Simulation summary

SrCaZnBi2 (space group Cmc21) by HSE06 (remark: without spin-orbit coupling) -> computed E_gap 0.40 eV
InAl3Sb4 (space group I-42m), +2% biaxial strain in the (100) plane by r²SCAN (remark: doubtful) -> static dielectric constant ε_0 13.0
Ta6Nb5Ir (space group Immm) by r²SCAN -> intraband plasma frequency 5.75 eV, rms Fermi velocity ⟨v_F²⟩^(1/2) 4.89 ×10⁵ m/s, ρ_0 × λ 7.73 ×10⁻¹⁶ Ω m², minimum plasma frequency 4.89 eV, maximum plasma energy ħω_p 6.83 eV, ρ × λ (best axis) 5.81 ×10⁻¹⁶ Ω m²
Cs2Sn2Se2S (space group C2/m) by r²SCAN+rVV10 -> conduction-band density-of-states effective mass 2.5 m_e, effective density of states in the conduction band at 300 K 9.9e+19 per cm³, energy difference between the first and second conduction bands 1.05 eV, hole effective mass 0.45 m_e, hole DOS mass m_dh 0.80 m_e, effective valence band density of states (300 K) 1.8e+19 per cm³
Sr2H2O2ClBr (space group P3m1) by r²SCAN -> heat of formation -2.31 eV/atom
PtAu3In2 (space group C2/m) by r²SCAN -> unscreened plasma energy of the conduction electrons 5.81 eV, minimum Drude plasma frequency over polarization directions 5.43 eV, lowest plasmon frequency 10.99 eV, −ε′/ε″ (633 nm) 1.3, solar absorptance of an opaque sample 24 %, T_lum (film thickness 10 nm) 30 %
SrZr4(AsO4)6 (space group R-3) by r²SCAN -> hole Fröhlich coupling constant 19.0, mean polar LO phonon energy 57 meV
G-La2Si2O7 (space group P21/c), calculated at 600 K by r²SCAN -> lattice thermal conductivity along the a axis 0.99 W m⁻¹ K⁻¹, lattice thermal conductivity along the b axis 1.1 W m⁻¹ K⁻¹, lattice thermal conductivity κ_l in the c direction 1.2 W m⁻¹ K⁻¹
CsYP4O12 (space group P21/c) by r²SCAN -> convex hull distance ΔE_hull 0.0 meV/atom, E_coh 5.59 eV/atom, calculated density 3.65 g/cc
Al2Si2O7 (space group C2/c), oxygen self-interstitial, in the growth regime where the defect forms most readily by r²SCAN with HSE06 band edges -> defect formation energy E^f for a mid-gap Fermi level 2.72 eV
LaBi2O4I (space group P4/mmm), neutral iodine monovacancy, 32-atom supercell, elemental reference states by PBEsol -> formation energy 2.39 eV
Laves phase U2Fe3Ge (space group P63/mmc) by Meep, on r²SCAN -> wire-grid polarizer extinction ratio at 365 nm 36.1 dB, WGP transmittance at 365 nm 65 %
CuPdTeO6 (space group C2/c) by r²SCAN -> C46 -11.2 GPa
BaB2O4 (space group Pbcn) by r²SCAN -> conduction-band density-of-states effective mass 0.55 m_e, effective density of states in the conduction band at 300 K 1e+19 per cm³, energy difference between the first and second conduction bands 0.57 eV, hole effective mass 3.9 m_e, hole DOS mass m_dh 8.3 m_e, effective valence band density of states (300 K) 6e+20 per cm³
BiNi2GaO6 (space group R3), biaxially strained by -1.2% in the (11-20) plane by HSE06 -> strain perpendicular to the (11-20) plane 1.002 %
Rb2Ag2SeS (space group Amm2) by r²SCAN+rVV10 -> electron effective mass along the a axis 0.35 m_e, electron effective mass along b 0.66 m_e, electron m* (∥ c) 0.71 m_e
SrAu2Bi4 (space group Cmmm) by r²SCAN+rVV10 -> C11 67.1 GPa, C12 41.6 GPa, C13 52.6 GPa, C22 62.3 GPa, C23 38.6 GPa, C33 75.5 GPa
P-6m2 NbN(10-10) on Pn-3m SiC2N4(100) by r²SCAN+rVV10 -> minimum distance across the interface d_min 1.76 angstrom, interface dipole -1.72 eV
C11H18O4 (space group P21) by r²SCAN+rVV10 -> bulk modulus K 12 GPa
Ca3Cu2Zn2Si4 (space group Immm) by r²SCAN -> σ_abs/V for a small spherical nanoparticle in water at λ = 400–700 nm 16 μm²/μm³, σ_abs/V for a small spherical nanoparticle in water at λ = 700–1350 nm 10 μm²/μm³
SiO (space group C2) by r²SCAN -> calculated density 2.46 g/cc, energy relative to competing phases 52 meV/atom, E_coh 5.97 eV/atom [experimental value: SiO (phase not stated): density 2.1 g/cm³]
Zr2C (space group P-3m1) by AM05 -> average volume per atom 16.9 Å^3/atom
LaCuOTe (space group P4/nmm), neutral tellurium monovacancy, Te-rich growth conditions by r²SCAN -> formation energy without structural relaxation 3.42 eV, net moment change 0.0 μB
TiNiGe (space group Pnma) by r²SCAN -> 1D u_rms(Ti) at 298 K 0.068 angstrom, 1D u_rms(Ni) at 298 K 0.070 angstrom, 1D u_rms(Ge) at 298 K 0.065 angstrom
SbSeO, atomically thin sheet by r²SCAN -> E_vac − E_CBM 3.52 eV
RbNdMnTe3 (space group Cmcm) by r²SCAN+rVV10 (remark: 4f levels left out) -> convex hull distance ΔE_hull 2 meV/atom, calculated density 5.17 g/cc, total moment (4f moments not included) 0.00 μB per formula unit, formation energy per atom including spin-orbit coupling -1.298 eV/atom
SrAu2InAl (112) surface (space group P4/nmm), Al-terminated, with Au beneath by r²SCAN -> γ_surf 0.77 J/m²
SrSi6N8 (space group Imm2), holes in the valence band by r²SCAN+SOC -> 300 K Seebeck coefficient when doped to 1e+18 carriers per cubic centimeter 677 μV K⁻¹, 300 K Seebeck coefficient when doped to 1e+19 carriers per cubic centimeter 480 μV K⁻¹, 300 K Seebeck coefficient when doped to 1e+20 carriers per cubic centimeter 288 μV K⁻¹, 300 K Seebeck coefficient when doped to 1e+21 carriers per cubic centimeter 126 μV K⁻¹
Fm-3m SrF2(111) on P42/nmc HfO2(100), fit 2 by r²SCAN+rVV10 -> W_sep 1.32 J/m², minimum distance across the interface d_min 2.14 angstrom, interface dipole -0.524 eV
ErZn12 (space group I4/mmm) by r²SCAN -> interband ε_2 at 0.5 eV 59, interband ε_2 at 0.75 eV 55, interband ε_2 at 1 eV 47, interband ε_2 at 1.25 eV 33, interband ε_2 at 1.5 eV 31, interband ε_2 at 2 eV 35
TiW3 (space group Fm-3m), dilute Cu solute by r²SCAN (remark: it replaces W; with a chemical potential of -0.11 eV for the replaced atom) -> enthalpy of dissolution of the solute from its elemental form 0.64 eV
Cs3AgAu2As2 (space group C2/m) by r²SCAN+rVV10 -> heat of formation -0.55 eV/atom